When Mg2InSbO6 (space group R3) is calculated with PBEsol+D3(BJ), the unit-cell volume (hexagonal axes, 30 atoms) is 339.1 Å³ and the volume per atom is 11.30 Å³.
We ran PET-MAD-S 1.6 (machine-learned potential) on ScTlGe (space group F-43m) and found that its unit-cell volume (12 atoms) is 306.2 Å³.
When Cr2TaTe6 (space group C2/m) is calculated with r2SCAN+rVV10, the unit-cell volume (Z = 2) is 496.4 Å³.
We ran DFT (r2SCAN) on Ta4WGa3C (space group P6322) and found that its unit-cell volume is 266.9 Å³ and its number of formula units Z is 2.
When MgCo3Al8O16 (space group P-4m2) is calculated with r2SCAN+U, the unit-cell volume (Z = 1) is 266.0 Å³.
We ran DFT (r2SCAN) on V4AlC3 MAX phase (space group P63/mmc) and found that its unit-cell volume (Z = 2) is 166.2 Å³.
When LaPb2NbO6 (space group Amm2) is calculated with DFT (PBE), the unit-cell volume is 373.5 Å³ and the number of formula units Z is 2.
We ran PET-OMAD-S (machine-learned potential) on GaTaC2 (space group P63mc) and found that its unit-cell volume is 107.0 Å³ and its number of formula units Z is 2.
When ScCuPtSn (space group F-43m) is calculated with r2SCAN+rVV10, the unit-cell volume (16 atoms) is 269.7 Å³.
When Cs2CaZnAs2 (space group P-4m2) is calculated with hybrid DFT (HSE06), the unit-cell volume is 197.3 Å³ and the number of formula units Z is 1.
When MgSnN2 (magnesium tin nitride) (space group I41/amd) is calculated with hybrid DFT (HSE06), the unit-cell volume is 176.8 Å³, the number of atoms in the cell is 16 and the volume per atom is 11.05 Å³.
When La6SiP2S3 (space group C2/m) is calculated with r2SCAN+rVV10, the unit-cell volume (Z = 2) is 648.0 Å³.
When KLiTlTaSe4 (space group I222) is calculated with rev-vdW-DF2, the unit-cell volume is 439.1 Å³, the number of atoms in the cell is 16 and the volume per atom is 27.44 Å³.
We ran hybrid DFT (HSE06) on La3Au3BiSb3 (space group C2) and found that its unit-cell volume (40 atoms) is 1067 Å³.
When TiCo2NiSi4 (space group Pm) is calculated with DFT (PBEsol), the unit-cell volume (8 atoms) is 98.56 Å³.
When MnAl2Sn (space group P4/mmm) is calculated with DFT (r2SCAN), the unit-cell volume (Z = 1) is 71.80 Å³.
When ZrRh5Al4 (space group P4/mmm) is calculated with SevenNet-0 (machine-learned potential), the unit-cell volume is 143.3 Å³ and the number of atoms in the cell is 10.
When LuBi3O6 (space group I-42m) is calculated with DFT (r2SCAN), the unit-cell volume (Z = 8) is 1332 Å³ and the volume per atom is 16.65 Å³.
We ran rVV10 on Cd2HgS2Se (space group P1) and found that its unit-cell volume (Z = 2) is 291.5 Å³.
When CsNi2F6 (space group Imma) is calculated with r2SCAN+U, the unit-cell volume (36 atoms) is 537.1 Å³.
We ran LAK on YNiCdSi2 (space group I-4m2) and found that its unit-cell volume (10 atoms) is 178.1 Å³.
We ran DFT (PBEsol) on Zr2NbWN4 (space group C2/m) and found that its unit-cell volume is 173.9 Å³ and its number of formula units Z is 2.
We ran DFT (r2SCAN) on Cs2RbTeF (space group Imma) and found that its unit-cell volume is 758.6 Å³ and its number of formula units Z is 4.
When AgCuSe (space group C2/m) is calculated with r2SCAN+rVV10, the unit-cell volume is 229.1 Å³ and the number of atoms in the cell is 12.